Simulation summary

r2SCAN+rVV10 run on amorphous Si38Ge22Te40 (remark: a learned potential made the glass) finished: density (d) = 4.476 g/cc, modulus of elasticity = 39.598 GPa, CN_avg = 3.190, avg. bond length = 2.513 Å, energy of formation ΔE_f = 0.094 eV/atom